| formula | symmetry | theory | result |
|---|---|---|---|
| CaNbNO2 | No. 99 | DFT-PBEsol | conventional cell volume 67.02 Å³; number of atoms in the cell 5; volume per atom 13.40 Å³ |
| Cd2HgZn3O6 | No. 156 | DFT-PBEsol | volume of the unit cell 166.9 Å³; number of atoms in the cell 12 |